| Crystal | Symmetry | Theory | Result |
|---|---|---|---|
| Sr2Rh4GeBi3 | P-4m2, tetragonal | r2SCAN | zz component of the Sr electric-field-gradient tensor in its principal axis system -0.46 ×10²¹ V/m²; ηQ(Sr) 0.13; unsigned quadrupole coupling constant (QCC) of Sr 3.41 MHz; position of the highest-frequency peak in the strontium NQR spectrum 0.568 MHz; zz component of the Ge electric-field-gradient tensor in its principal axis system -7.60 ×10²¹ V/m²; ηQ(Ge) 0.00 |
| Sr6Sb2PS | P21/c, monoclinic | r2SCAN+rVV10 | zz component of the S electric-field-gradient tensor in its principal axis system -2.05 ×10²¹ V/m²; ηQ(S) 0.84; unsigned quadrupole coupling constant (QCC) of S 3.44 MHz; position of the highest-frequency peak in the sulfur NQR spectrum 1.91 MHz |
| VZn5 | Cmmm, orthorhombic | r2SCAN | zz component of the V electric-field-gradient tensor in its principal axis system -1.18 ×10²¹ V/m²; ηQ(V) 0.45; unsigned quadrupole coupling constant (QCC) of V 1.48 MHz; position of the highest-frequency peak in the vanadium NQR spectrum 0.311 MHz |
| BaPd2Bi | Pmmn, orthorhombic | r2SCAN+rVV10 | zz component of the Ba electric-field-gradient tensor in its principal axis system -8.91 ×10²¹ V/m²; ηQ(Ba) 0.57; unsigned quadrupole coupling constant (QCC) of Ba 50.9 MHz; position of the highest-frequency peak in the barium NQR spectrum 26.8 MHz; zz component of the Pd electric-field-gradient tensor in its principal axis system 11.9 ×10²¹ V/m²; ηQ(Pd) 0.17 |
| RaGa2Po4 | I422, tetragonal | r2SCAN+rVV10 | zz component of the Ra electric-field-gradient tensor in its principal axis system 6.07 ×10²¹ V/m²; ηQ(Ra) 0.00; zz component of the Ga electric-field-gradient tensor in its principal axis system 0.51 ×10²¹ V/m²; ηQ(Ga) 0.94; unsigned quadrupole coupling constant (QCC) of Ga 2.10 MHz; position of the highest-frequency peak in the gallium NQR spectrum 1.19 MHz |
| CH3CsN2O | P212121 | r2SCAN+rVV10 | zz component of the O electric-field-gradient tensor in its principal axis system -12.4 ×10²¹ V/m²; ηQ(O) 0.96; unsigned quadrupole coupling constant (QCC) of O 7.65 MHz; position of the highest-frequency peak in the oxygen NQR spectrum 2.04 MHz |
| MgPd | P4/mmm, tetragonal | r2SCAN | zz component of the Mg electric-field-gradient tensor in its principal axis system 0.31 ×10²¹ V/m²; ηQ(Mg) 0.00; unsigned quadrupole coupling constant (QCC) of Mg 1.48 MHz; position of the highest-frequency peak in the magnesium NQR spectrum 0.445 MHz; zz component of the Pd electric-field-gradient tensor in its principal axis system -1.11 ×10²¹ V/m²; ηQ(Pd) 0.00 |
| C6H4BrClO | P21/c, monoclinic | r2SCAN+rVV10 | zz component of the O electric-field-gradient tensor in its principal axis system 14.5 ×10²¹ V/m²; ηQ(O) 0.78; unsigned quadrupole coupling constant (QCC) of O 8.95 MHz; position of the highest-frequency peak in the oxygen NQR spectrum 2.46 MHz; zz component of the Br electric-field-gradient tensor in its principal axis system 77.6 ×10²¹ V/m²; ηQ(Br) 0.10 |
| Ti3ON | R3c | r2SCAN | zz component of the Ti electric-field-gradient tensor in its principal axis system -3.85 ×10²¹ V/m²; ηQ(Ti) 0.88; unsigned quadrupole coupling constant (QCC) of Ti 23.0 MHz; position of the highest-frequency peak in the titanium NQR spectrum 4.52 MHz; zz component of the O electric-field-gradient tensor in its principal axis system -1.32 ×10²¹ V/m²; ηQ(O) 0.00 |
| Gd3BiRu4O14 | R-3m | r2SCAN | zz component of the Gd electric-field-gradient tensor in its principal axis system -24.9 ×10²¹ V/m²; ηQ(Gd) 0.09; unsigned quadrupole coupling constant (QCC) of Gd 766 MHz; position of the highest-frequency peak in the gadolinium NQR spectrum 383 MHz; zz component of the Bi electric-field-gradient tensor in its principal axis system -11.3 ×10²¹ V/m²; ηQ(Bi) 0.63 |
| BaTiS3 | Cc | r2SCAN | zz component of the Ba electric-field-gradient tensor in its principal axis system 4.73 ×10²¹ V/m²; ηQ(Ba) 0.18; unsigned quadrupole coupling constant (QCC) of Ba 27.0 MHz; position of the highest-frequency peak in the barium NQR spectrum 13.6 MHz; zz component of the Ti electric-field-gradient tensor in its principal axis system 2.70 ×10²¹ V/m²; ηQ(Ti) 0.83 |
| AlAsS4 | I-4, tetragonal | r2SCAN+rVV10 | zz component of the Al electric-field-gradient tensor in its principal axis system 1.14 ×10²¹ V/m²; ηQ(Al) 0.00; unsigned quadrupole coupling constant (QCC) of Al 4.03 MHz; position of the highest-frequency peak in the aluminum NQR spectrum 1.21 MHz; zz component of the As electric-field-gradient tensor in its principal axis system -0.06 ×10²¹ V/m²; ηQ(As) 0.00 |